Calculated properties

TcLaPO (space group No. 129)
functional: PBEsol
thermal pressure coefficient at 300 K (PBEsol): 1.97 MPa/K